Calculated properties

formula & symmetry & functional & result \\
\hline
Lu$_{2}$Co$_{12}$P$_{7}$ & P-6 & r²SCAN & volume of the unit cell (Z = 1) 243.0 Å³ \\
InGaAlP3 & Cc & r2SCAN+D3(BJ) & volume of the unit cell 521.7 Å³; number of formula units Z 4 \\
BN (boron nitride) & F-43m & r²SCAN & volume of the unit cell 47.04 Å³; number of atoms in the cell 8 \\
TaRu$_{2}$Ge & I4/mmm & r2SCAN+SOC & volume of the unit cell (8 atoms) 117.2 Å³ \\
NaTl$_{2}$SnBr$_{5}$ & Cmc2$_{1}$ & r2SCAN+rVV10 & volume of the unit cell 1176 Å³; number of atoms in the cell 36 \\
hexagonal cadmium(II) sulfide & - & GGA-PBEsol & volume of the unit cell 98.82 Å³; number of formula units Z 2 \\
Ir5Au & P4/mmm & GGA-PBEsol & volume of the unit cell 87.36 Å³; number of formula units Z 1 \\
ScAl$_{6}$GaN$_{8}$ & P3m1 & PET-MAD-S 1.6 (machine-learned potential) & volume of the unit cell 176.2 Å³; number of formula units Z 1 \\